[GFN1-xTB (tight binding)] ordered PbS0.2Se0.8 [C2/m]: unit-cell volume = 507.6 Å³, number of atoms in the cell = 20
[r2SCAN+rVV10] Hg3Cd2ZnP12 [C2221]: unit-cell volume = 1544 Å³, number of atoms in the cell = 72, volume per atom = 21.44 Å³
[vdW-DF-cx] pyrochlore Yb2Ti2O7: unit-cell volume = 1005 Å³, number of atoms in the cell = 88, volume per atom = 11.42 Å³
[r2SCAN+D3(BJ)-ATM] Sn3GeS8 [I-42m]: unit-cell volume (24 atoms) = 604.2 Å³, volume per atom = 25.17 Å³